r2SCAN meta-GGA predicts that Mg2SnS4 [Cmmm] has a net spin moment of 0.00 Bohr magnetons per atom.
r2SCAN meta-GGA predicts that ZnMgSbN3 [Cm] has a net spin moment of 0.00 Bohr magnetons per atom.
r2SCAN meta-GGA gives tavorite-type LiNiSO4F a net spin moment of 0.00 Bohr magnetons per atom.
r²SCAN+rVV10 predicts that MnCaO3 [R-3] has a net spin moment of 0.00 Bohr magnetons per atom.
r2SCAN meta-GGA predicts that RaBa2O6 [I4/mmm] has a net spin moment of 0.00 Bohr magnetons per atom.
r²SCAN+U gives cryolite-type NiNa3F6 (remark: the magnetic order is undecided) a net spin moment of 0.10 Bohr magnetons per atom.
r2SCAN meta-GGA gives Fe3As [P63/mmc] a net spin moment of 2.04 Bohr magnetons per atom.
DFT (PBE) gives Co3FeH [Pm-3m] a net spin moment of 1.35 Bohr magnetons per atom.
rev-vdW-DF2 gives BiSeI [Pnma] a net spin moment of 0.00 Bohr magnetons per atom.
r2SCAN meta-GGA gives Be2BPO6 [P21] a net spin moment of 0.00 Bohr magnetons per atom.
r2SCAN meta-GGA predicts that MnZnP [P4/nmm] has a net spin moment of 0.00 Bohr magnetons per atom.
r²SCAN+rVV10 gives CdTl2Se2 [P-3m1] a net spin moment of 0.00 Bohr magnetons per atom.
r²SCAN+rVV10 predicts that AuTlCl4 [P4/mcc] has a net spin moment of 0.00 Bohr magnetons per atom.
r2SCAN meta-GGA predicts that Al2La3Ge2 [Immm] has a net spin moment of 0.00 Bohr magnetons per atom.
r2SCAN meta-GGA gives KCuSc2Se4 [R3m] a net spin moment of 0.00 Bohr magnetons per atom.
r2SCAN meta-GGA gives Fe2CdS4 [P-421m] a net spin moment of 0.00 Bohr magnetons per atom.